Calculated properties

crystal  symmetry  method  calculated least direct gap [eV]  quasiparticle weight at valence top  quasiparticle weight at conduction bottom  calculated least direct gap with spin-orbit coupling [eV]
triclinic PtSi3P2  P1  GW (G₀W₀@r²SCAN)  1.72  0.78  0.78  1.66